DFT results

[MACE-MPA-0 (a learned potential that was trained on PBE), at its own relaxed structure and not DFT's] K2Si4O9 (P63/m, no. 176): cell volume (Z = 2) = 373.5 Å³